Simulation summary

SiS2 (silicon(IV) sulfide) in C2/m, no. 12 by r2SCAN (remark: doubtful: it relaxed to a cell whose proportions differ from the given one's by over 8%) => conventional cell volume (18 atoms) 344.2 Å³